Calculated properties

KMgF3(100) [Pm-3m] on a LaAlO3(110) [Pm-3m] substrate by r2SCAN+rVV10 with HSE06 band edges → valence-band edge of KMgF3 above that of LaAlO3 -2.30 eV, conduction-band edge of KMgF3 above that of LaAlO3 2.63 eV
Cmme Pb2OClF(111) on Fm-3m Li3Sb(111) by r2SCAN+rVV10 with HSE06 band edges → valence-band edge of Pb2OClF above that of Li3Sb -3.40 eV, conduction-band edge of Pb2OClF above that of Li3Sb -1.09 eV
InPO4(011) [Cmcm] on a Fe2O3(01-12) [R-3c] substrate by r2SCAN+rVV10 with HSE06 band edges → valence-band edge of InPO4 above that of Fe2O3 -1.18 eV, conduction-band edge of InPO4 above that of Fe2O3 -0.10 eV
AlP(110) [F-43m] on an AgAlS2(110) [I-42d] substrate, coincidence cell 2 by r2SCAN+rVV10 (remark: this method missed its lab check) → valence-band edge of AlP above that of AgAlS2 0.05 eV, conduction-band edge of AlP above that of AgAlS2 -0.59 eV
InP(100) [F-43m] on a Ga2Te5(121) [I4/m] substrate by r2SCAN+rVV10 with HSE06 band edges → valence-band edge of InP above that of Ga2Te5 0.203 eV, conduction-band edge of InP above that of Ga2Te5 0.0901 eV
AlN(11-20) [P6_3mc] on a Cs2O(0001) [R-3m] substrate by r2SCAN+rVV10 with HSE06 band edges → valence-band edge of AlN above that of Cs2O -3.61 eV, conduction-band edge of AlN above that of Cs2O -0.230 eV
SrSe(100) [Fm-3m] on a SrZrO3(100) [Pm-3m] substrate by r2SCAN+rVV10 with HSE06 band edges → valence-band edge of SrSe above that of SrZrO3 1.49 eV, conduction-band edge of SrSe above that of SrZrO3 -0.419 eV
CaF2(110) [Fm-3m] on a SiO2(10-10) [P3_221] substrate by r2SCAN+rVV10 with HSE06 band edges → valence-band edge of CaF2 above that of SiO2 -1.92 eV, conduction-band edge of CaF2 above that of SiO2 -0.30 eV
CdBr2(0001) [P6_3mc] [4H polytype] on an InP(111)B [F-43m] substrate by r2SCAN+rVV10 with HSE06 band edges → valence-band edge of CdBr2 above that of InP -3.13 eV, conduction-band edge of CdBr2 above that of InP -0.628 eV
P213 ZrOS(100) on Fm-3m NiO(100) by r2SCAN+rVV10 with HSE06 band edges → valence-band edge of ZrOS above that of NiO 0.142 eV, conduction-band edge of ZrOS above that of NiO -1.00 eV
ZnO(10-10) [P6_3mc] on a BiVO4(010) [Pbcn] substrate by r2SCAN+rVV10 with HSE06 band edges → valence-band edge of ZnO above that of BiVO4 1.01 eV, conduction-band edge of ZnO above that of BiVO4 -0.0171 eV
SrNb2O6(010) [P2_1/c] on a SrTiO3(110) [Pm-3m] substrate by r2SCAN+rVV10 with HSE06 band edges → valence-band edge of SrNb2O6 above that of SrTiO3 -0.732 eV, conduction-band edge of SrNb2O6 above that of SrTiO3 0.443 eV
AgTaF6(001) [P4_2/mcm] on a Rb2PtCl6(100) [Fm-3m] substrate by r2SCAN+rVV10 with HSE06 band edges → valence-band edge of AgTaF6 above that of Rb2PtCl6 0.06 eV, conduction-band edge of AgTaF6 above that of Rb2PtCl6 2.24 eV
AlInN2(110) [Pmc2_1] [wurtzite (10-10)] on a Sr2NBr(0001) [R-3m] substrate by r2SCAN+rVV10 with HSE06 band edges → valence-band edge of AlInN2 above that of Sr2NBr 0.167 eV, conduction-band edge of AlInN2 above that of Sr2NBr -0.196 eV
P3121 BeF2(10-11) on Pm-3m RbCaF3(110), fit 3 by r2SCAN+rVV10 with HSE06 band edges → valence-band edge of BeF2 above that of RbCaF3 -1.59 eV, conduction-band edge of BeF2 above that of RbCaF3 0.754 eV
Lu2SiO5(11-1) [C2/c] on a Ca2Si(001) [Pnma] substrate by r2SCAN+rVV10 with HSE06 band edges → valence-band edge of Lu2SiO5 above that of Ca2Si -4.88 eV, conduction-band edge of Lu2SiO5 above that of Ca2Si 0.96 eV